Simulation summary

* WV$_{2}$O$_{6}$ [C2], AFM stacking of FM (110) layers: r2SCAN (remark: doubtful: it includes the strain energy of another functional's geometry) energy relative to the ferromagnetically initialized configuration 90.72 meV per V atom